Computed values

According to PBEsol+D3(BJ), Li$_2$O (space group Fm$\bar{3}$m) has a lowest zone-centre optic mode frequency (negative when imaginary) of 495.6 cm^-1.